Al4Co5Mo2Ni (I4/mmm, #139) was studied in DFT-r2SCAN, where its unit cell volume equals 282.6 Å³ and its number of atoms in the cell equals 24. Within r2SCAN+rVV10, CuW2 (P-3m1, #164) is found to have a unit cell volume (3 atoms) of 43.56 Å³. Within DFT-r2SCAN, CaCoFe3Na3O8 (P1, #1) is found to have a unit cell volume (16 atoms) of 217.4 Å³ and a volume per atom of 13.59 Å³. Cr2O4Si (Fddd, #70) was studied in revTPSS, where its volume of the conventional unit cell (Z = 8) equals 604.2 Å³. Within DFT-r2SCAN, Al4Ba (I4/mmm, #139) is found to have a conventional cell volume of 235.8 Å³ and a number of atoms in the cell of 10. Within r2SCAN+rVV10, S3Tl2U (P21/m, #11) is found to have a unit cell volume of 334.3 Å³ and a number of atoms in the cell of 12. Al2O5Zr (Cmcm, #63) was studied in MACE-MPA-0 (machine-learned potential), where its unit-cell volume (32 atoms) equals 369.8 Å³. Within OFR2, CCd2LaOs2 (P4/mmm, #123) is found to have a unit cell volume of 107.0 Å³, a number of atoms in the cell of 6 and a volume per atom of 17.84 Å³. ordered Sr0.25Ba0.75TiO3 (Amm2, #38) was studied in DFT-r2SCAN, where its conventional cell volume equals 508.0 Å³ and its number of atoms in the cell equals 40. Ag3InLa3 (C2/m, #12) was studied in DFT-r2SCAN, where its conventional cell volume equals 787.6 Å³ and its number of formula units Z equals 4. In (I4/mmm, #139) was studied in PET-OMat-S (machine-learned potential), where its unit cell volume equals 55.05 Å³ and its number of atoms in the cell equals 2. Within r2SCAN+D3(BJ), BaSrHf2O6 (Amm2) (remark: doubtful) is found to have a unit cell volume of 282.2 Å³, a number of atoms in the cell of 20 and a volume per atom of 14.11 Å³. Within DFT-r2SCAN, Hf2N10Ti7V (Pm, #6) is found to have a unit cell volume (20 atoms) of 199.2 Å³. S4SeZn5 (Cm, #8) was studied in DFT-PBEsol, where its unit cell volume equals 396.1 Å³ and its number of formula units Z equals 2. GaLiO6Si2 clinopyroxene (C2/c, #15) was studied in DFT-r2SCAN, where its cell volume (Z = 4) equals 406.4 Å³. Within DFT-PBEsol, AuMn2Ni4Si (R-3m, #166) is found to have a volume of the conventional unit cell (hexagonal axes, Z = 3) of 284.6 Å³. Within PET-OMat-S (machine-learned potential), IrMnRuTi (F-43m, #216) is found to have a volume of the unit cell of 229.4 Å³ and a number of atoms in the cell of 16. Within DFT-PBEsol, Si8TaW2Zr (C222, #21) is found to have a unit cell volume (24 atoms) of 343.1 Å³ and a volume per atom of 14.30 Å³. Al2O5Pb (Cmcm, #63) was studied in DFT-r2SCAN, where its volume of the unit cell (Z = 4) equals 370.9 Å³. Within HSE06+D3, F18O19Sc16Sn4 (P1, #1) is found to have a unit-cell volume (57 atoms) of 674.3 Å³. Ni2SiO4 (Pnma) was studied in r2SCAN+U, where its volume of the conventional unit cell (Z = 4) equals 284.2 Å³ and its volume per atom equals 10.15 Å³. Al6CuRh (Fm-3m, #225) was studied in DFT (LDA), where its unit cell volume (Z = 4) equals 450.8 Å³. Cd2CuF9Tl3 (C2/m, #12) was studied in r2SCAN+U, where its cell volume equals 477.0 Å³, its number of atoms in the cell equals 30 and its volume per atom equals 15.90 Å³. Within DFT-PBEsol, Pb5SeTe5Zn (P3m1, #156) is found to have a volume of the unit cell of 369.6 Å³ and a number of formula units Z of 1.